r²SCAN predicts that LiVO2 in P6_3/mmc, #194 (no spin) has a formation energy of -2.6 eV/atom.
RPBE predicts that SnP3 in R-3m, #166 has a formation energy of 0.0 eV/atom.